Computed values

Within a learned potential, quasi-harmonic to first order, at constant pressure, on a structure that the potential relaxed and DFT didn't, Cu2HgIn3 [Pmma] is found to have a heat capacity at constant pressure at 300 K by a learned potential of 151.2 J/(mol K).
Zr5Rh3H [P63/mcm] was studied in a learned potential, quasi-harmonic to first order, at constant pressure, on a structure that the potential relaxed and DFT didn't, where its heat capacity at constant pressure at 300 K by a learned potential equals 208.8 J/(mol K).
Within a learned potential, quasi-harmonic to first order, at constant pressure, on a structure that the potential relaxed and DFT didn't, Pd3Ga [I4/mcm] is found to have a heat capacity at constant pressure at 300 K by a learned potential of 97.6 J/(mol K).
Within a learned potential, quasi-harmonic to first order, at constant pressure, on a structure that the potential relaxed and DFT didn't, Gd3Co7Ni2B6 [Cmmm] is found to have a heat capacity at constant pressure at 300 K by a learned potential of 382 J/(mol K).
NaZr2TiN4 [Cmmm] was studied in a learned potential, quasi-harmonic to first order, at constant pressure, on a structure that the potential relaxed and DFT didn't, where its heat capacity at constant pressure at 300 K by a learned potential equals 155.2 J/(mol K).
ErGeNbO6 [P312] was studied in PET-OMat, quasi-harmonic to first order, at constant pressure, on a structure that the potential relaxed and DFT didn't, where its heat capacity at constant pressure at 300 K by a learned potential equals 174.6 J/(mol K).
Within a learned potential, quasi-harmonic to first order, at constant pressure, on a structure that the potential relaxed and DFT didn't, LaPdGe [Pnma] is found to have a heat capacity at constant pressure at 300 K by a learned potential of 75.0 J/(mol K).
Li3NiCoO5 [C2/m] was studied in a learned potential, quasi-harmonic to first order, at constant pressure, on a structure that the potential relaxed and DFT didn't, where its heat capacity at constant pressure at 300 K by a learned potential equals 180 J/(mol K).
V13OsSb2 [Fm-3] was studied in a learned potential, quasi-harmonic to first order, at constant pressure, on a structure that the potential relaxed and DFT didn't, where its heat capacity at constant pressure at 300 K by a learned potential equals 370 J/(mol K).
lanthanum hexaboride (LaB6) [Pm-3m] was studied in PET-OMat, quasi-harmonic to first order, at constant pressure (on a structure that the potential relaxed and DFT didn't), where its heat capacity at constant pressure at 300 K by a learned potential equals 98.7 J/(mol K). Experimentally, LaB6 (Pm-3m) has a heat capacity of 96.9 J/(mol K) (298.15 K).
Within a learned potential, quasi-harmonic to first order, at constant pressure, on a structure that the potential relaxed and DFT didn't, NaPdTlIn3 [Pmma] is found to have a heat capacity at constant pressure at 300 K by a learned potential of 151.2 J/(mol K).
Within a learned potential, quasi-harmonic to first order, at constant pressure, on a structure that the potential relaxed and DFT didn't, CaEr2Hg6 [P6/mmm] is found to have a heat capacity at constant pressure at 300 K by a learned potential of 231.3 J/(mol K).
Within a learned potential, quasi-harmonic to first order, at constant pressure, on a structure that the potential relaxed and DFT didn't, Dy4Pd5Bi4 [P-43m] is found to have a heat capacity at constant pressure at 300 K by a learned potential of 326 J/(mol K).
CaPd [Pm-3m] was studied in PET-OMAD, quasi-harmonic to first order, at constant pressure, on a structure that the potential relaxed and DFT didn't, where its heat capacity at constant pressure at 300 K by a learned potential equals 49.6 J/(mol K).
Heusler ScNi2Sn [Fm-3m] was studied in PET-OMAD, quasi-harmonic to first order, at constant pressure (on a structure that the potential relaxed and DFT didn't), where its heat capacity at constant pressure at 300 K by a learned potential equals 97.6 J/(mol K).
niobium diphosphide (NbP2) [C2/m] was studied in PET-OMAD, quasi-harmonic to first order, at constant pressure (on a structure that the potential relaxed and DFT didn't), where its heat capacity at constant pressure at 300 K by a learned potential equals 65.4 J/(mol K).
Within a learned potential, quasi-harmonic to first order, at constant pressure, on a structure that the potential relaxed and DFT didn't, Zr5BeBi3 [P63/mcm] is found to have a heat capacity at constant pressure at 300 K by a learned potential of 211.5 J/(mol K).
CaCo2O4 [Pmmn] was studied in a learned potential, quasi-harmonic to first order, at constant pressure, on a structure that the potential relaxed and DFT didn't, where its heat capacity at constant pressure at 300 K by a learned potential equals 123.2 J/(mol K).
Within a learned potential, quasi-harmonic to first order, at constant pressure, on a structure that the potential relaxed and DFT didn't, CaPrPdZn3 [R3m] is found to have a heat capacity at constant pressure at 300 K by a learned potential of 150.0 J/(mol K).
Within a learned potential, quasi-harmonic to first order, at constant pressure, on a structure that the potential relaxed and DFT didn't, Ni3FeO4 [C2/m] is found to have a heat capacity at constant pressure at 300 K by a learned potential of 165.6 J/(mol K).
Within PET-MAD, quasi-harmonic to first order, at constant pressure (on a structure that the potential relaxed and DFT didn't), thorium orthosilicate (ThSiO4) [I41/amd] is found to have a heat capacity at constant pressure at 300 K by a learned potential of 106.8 J/(mol K).
Within PET-OMAD, quasi-harmonic to first order, at constant pressure (on a structure that the potential relaxed and DFT didn't), Hf6N [R-3] is found to have a heat capacity at constant pressure at 300 K by a learned potential of 163.1 J/(mol K).